DFT results

| Crystal | Space group | Theory | Result |
|---|---|---|---|
| Rb2HfBr4I2 | C2/m | PET-OMat-S (machine-learned potential) | unit cell volume (18 atoms) 741.6 Å³ |
| gurimite (barium orthovanadate) | - | DFT (r2SCAN) | unit cell volume (hexagonal axes, Z = 3) 620.3 Å³ |
| Sc10Zr10Ru15Ag9Si | I4 | DFT (r2SCAN) | unit cell volume 1569 Å³; number of formula units Z 2 |
| Mg6Ni16Ge7 | Fm-3m | DFT (r2SCAN) | unit cell volume 1495 Å³; number of atoms in the cell 116 |
| strontium iron oxide (Sr3Fe2O6) | I4/mmm | PET-OMat-S (machine-learned potential) | unit cell volume 315.9 Å³; number of atoms in the cell 22 |
| (SBr2)(POBr3) | P-1 | r2SCAN+D4 | unit cell volume (16 atoms) 482.6 Å³ |
| GaAl3As2Sb2 | P3m1 | DFT (PBEsol) | unit cell volume (8 atoms) 207.2 Å³ |
| NbNiPd | Pmmn | PET-OMat-S (machine-learned potential) | unit cell volume (Z = 4) 175.6 Å³ |
| potassium thallium iodide (KTlI2) | C2/m | PET-OMAD-S (machine-learned potential) | unit cell volume (Z = 2) 335.1 Å³; volume per atom 41.88 Å³ |
| ZrSSe | P63mc | rev-vdW-DF2 | unit cell volume (6 atoms) 143.4 Å³; volume per atom 23.90 Å³ |
| anatase-type tin(IV) oxide | - | hybrid DFT (HSE06) | unit cell volume 162.8 Å³; number of atoms in the cell 12 |
| TlAcTe2 | Fm-3m | r2SCAN+rVV10 | unit cell volume 530.4 Å³; number of formula units Z 4 |
| orthorhombic nickel monogermanide | Pnma | MACE-MPA-0 (machine-learned potential) | unit cell volume 109.7 Å³; number of atoms in the cell 8; volume per atom 13.71 Å³ |
| ordered AlP0.4As0.4Sb0.2 | R3m | DFT (r2SCAN) | unit cell volume (hexagonal axes) 692.8 Å³; number of atoms in the cell 30 |
| calcium disulfate (CaS2O7) | P21 | DFT (PBE) | unit cell volume 353.6 Å³; number of atoms in the cell 20 |
| ordered SrHf0.5Ti0.5O3 | Amm2 | DFT (PBE) | unit cell volume 268.4 Å³; number of atoms in the cell 20 |